r²SCAN run on TiFe4P2 (P42/mnm) finished: optical dielectric constant (real part, 633 nm) = 0.36, dielectric loss factor ε″ at 633 nm wavelength = 22
r²SCAN run on orthorhombic LaCo2Si4 (Pnma, No. 62) finished: optical dielectric constant (real part, 633 nm) = 11, dielectric loss factor ε″ at 633 nm wavelength = 24